compound; space group; method; mean separation ⟨d⟩ between calcium and its 5 closest neighbors [Å]
Ca6S5; C2/m; DFT-r2SCAN; 2.846